Simulation summary

With DFT (PBEsol), we obtain for rock-salt scandium phosphide (Fm-3m) a density of states within about 0.2 eV of the Fermi energy of 0.131 states/eV per atom, a Hill-averaged shear modulus G<sub>H</sub> of 67.17 GPa, a Young's modulus (Voigt–Reuss–Hill average) of 166.0 GPa, a C<sub>11</sub> of 241.8 GPa, a C<sub>12</sub> of 35.89 GPa and a C<sub>44</sub> of 50.13 GPa.
With DFT-LDA, we obtain for Ti3AlC (Pm-3m) (-1.5% biaxial strain in the (001) plane) a density of states within about 0.2 eV of the Fermi energy of 0.599 states/eV per atom.
Calculations on AgMo (Cmme) with r2SCAN meta-GGA yield a density of states within about 0.2 eV of the Fermi energy of 0.549 states/eV per atom and a mean Fermi velocity ⟨v<sub>F</sub>⟩ of 6.010 10⁵ m/s.
Calculations on the TiNbCu<sub>2</sub>(100) surface (P2/m) (9.6 Å thin film) with DFT (PBE) yield a density of states within about 0.2 eV of the Fermi energy of 1.077 states/eV per atom.
With LDA+SOC, we obtain for TiNbC (P3m1) a density of states within about 0.2 eV of the Fermi energy of 0.969 states/eV per atom and a mean Fermi velocity ⟨v<sub>F</sub>⟩ of 2.616 10⁵ m/s.
Calculations on L12 Pt<sub>3</sub>Sn (Pm-3m) (biaxially strained by -1% in the (001) plane) with r²SCAN+SOC yield a density of states within about 0.2 eV of the Fermi energy of 0.281 states/eV per atom, a mean Fermi velocity ⟨v<sub>F</sub>⟩ of 2.792 10⁵ m/s, an E(ε) − E(0) of 2.721 meV per atom and an average of the two in-plane principal stresses (tension taken as positive) of -2.661 GPa.
Calculations on PdTe2 (P-3m1) (+0.8% biaxial strain in the (0001) plane) with DFT (PBE) yield a density of states within about 0.2 eV of the Fermi energy of 0.469 states/eV per atom and a mean Fermi velocity ⟨v<sub>F</sub>⟩ of 6.947 10⁵ m/s.
With AM05, we obtain for TaMoCO (P3m1) a density of states within about 0.2 eV of the Fermi energy of 0.511 states/eV per atom and a mean Fermi velocity ⟨v<sub>F</sub>⟩ of 3.858 10⁵ m/s.
With DFT (PBE), we obtain for ditantalum silicide (I4/mcm) (biaxially strained by +3% in the (110) plane) a density of states within about 0.2 eV of the Fermi energy of 0.587 states/eV per atom, an E(ε) − E(0) of 33.81 meV per atom and an average of the two in-plane principal stresses (tension taken as positive) of 10.65 GPa.
With DFT (PBE), we obtain for α-gallium (under uniaxial strain of +1% in the [100] direction, other dimensions fixed) a density of states within about 0.2 eV of the Fermi energy of 0.225 states/eV per atom, a mean Fermi velocity ⟨v<sub>F</sub>⟩ of 7.820 10⁵ m/s and a stress along the uniaxial loading direction (positive for tension) of 0.910 GPa.
Calculations on a 2D sheet of Ti<sub>2</sub>Te<sub>2</sub>P (bilayer, parallel stacking, Te over Te) with rev-vdW-DF2 yield a density of states within about 0.2 eV of the Fermi energy of 0.481 states/eV per atom.